formula	symmetry	method	result
TiPt3S3Se5	Cm	r2SCAN+D3(BJ)	conventional cell volume (Z = 2) 496.5 Å³; volume per atom 20.69 Å³
Ga$_5$CuTi$_4$	#83	r2SCAN	unit cell volume 150.7 Å³; number of atoms in the cell 10
marcasite iron(II) disulfide	#58	r2SCAN	unit cell volume 80.84 Å³; number of atoms in the cell 6
Al$_2$Mo$_3$W$_3$	#155	mBEEF	volume of the conventional unit cell (hexagonal axes, 24 atoms) 357.3 Å³
V6CuTeSe	P-6	HSE06	cell volume V 129.3 Å³; number of atoms in the cell 9
Bi2Te3	R3m	rVV10	cell volume (hexagonal axes, Z = 3) 549.5 Å³
rock-salt tantalum monocarbide	-	PW91	unit cell volume 89.83 Å³; number of formula units Z 4
α′-InAg$_3$	-	PET-OMat-S (machine-learned potential)	unit cell volume (Z = 1) 76.00 Å³
Al4N3P	Cm	PET-MAD-S 1.6+D3(BJ) (machine-learned potential)	unit cell volume (16 atoms) 197.6 Å³
Al$_3$Co$_3$VNb$_2$Li$_3$	#9	r2SCAN+rVV10	cell volume 616.8 Å³; number of formula units Z 4
BiSb3S6	P21/m	r2SCAN+rVV10	cell volume V (Z = 2) 499.2 Å³
rhombohedral antimony triselenide	#166	PET-MAD-S 1.6+D3(BJ) (machine-learned potential)	cell volume V (hexagonal axes, Z = 3) 405.9 Å³
Pd$_2$ZrLa	#123	PBEsol	unit cell volume 83.17 Å³; number of formula units Z 1; volume per atom 20.79 Å³
MnPdPt	Pnma	r2SCAN	conventional cell volume (12 atoms) 178.2 Å³
In$_2$As$_2$Te$_5$	#164	r2SCAN+rVV10	cell volume V (9 atoms) 260.9 Å³
Zn$_2$HgMgTe$_4$	#156	r2SCAN	unit-cell volume 252.2 Å³; number of formula units Z 1
BiYNa$_2$O$_4$	#10	r2SCAN+D3(BJ)-ATM	unit cell volume 113.7 Å³; number of atoms in the cell 8
In$_2$Zn$_2$Au$_2$Sc$_3$	#8	r2SCAN+SOC	unit cell volume (Z = 2) 346.9 Å³
B2 WMo	#221	LDA	volume of the unit cell 30.35 Å³; number of formula units Z 1; volume per atom 15.17 Å³
Sc4NiC2	Cmcm	r2SCAN	volume of the unit cell 436.8 Å³; number of atoms in the cell 28
Ni$_2$Ru$_4$LuY$_5$	#139	PBEsol	unit cell volume (24 atoms) 445.8 Å³; volume per atom 18.58 Å³
CoZr$_2$	#140	HISS	unit cell volume (12 atoms) 220.0 Å³; volume per atom 18.33 Å³
HgMg$_3$O$_4$	#129	PBEsol	volume of the unit cell (16 atoms) 176.8 Å³
GaAsO$_4$ (gallium orthoarsenate)	#14	r2SCAN	unit cell volume (Z = 2) 113.9 Å³
Pt$_7$ScLa$_2$P$_3$	#119	r2SCAN	cell volume V (26 atoms) 465.4 Å³; volume per atom 17.90 Å³
rock-salt scandium monosulfide	#225	r2SCAN+rVV10	cell volume V 140.0 Å³; number of formula units Z 4
ZrTa3C4	Cmmm	HSE06	volume of the conventional unit cell (16 atoms) 182.4 Å³; volume per atom 11.40 Å³
SnZr$_2$O$_3$	#187	PBEsol	unit cell volume (Z = 1) 83.67 Å³
ZrAl$_2$CaO$_6$	#123	PBE	cell volume V (Z = 1) 99.94 Å³
Zn₄SSeTe₂	No. 38	PBEsol	unit cell volume (16 atoms) 387.1 Å³
Ba2InO3Br	P63/mmc	r2SCAN	unit cell volume 318.6 Å³; number of atoms in the cell 14
RbNaF2	P4/mmm	AM05	unit cell volume (4 atoms) 76.52 Å³